Computed values

indium aluminum nitride (InAlN₂) [Pna2₁, No. 33] by MACE-MPA-0 (machine-learned potential) => conventional cell volume 207.9 Å³, number of formula units Z 4
filled skutterudite Fe₄CeP₁₂ [Im3̄, No. 204] by optB86b-vdW => volume of the unit cell 468.9 Å³, number of formula units Z 2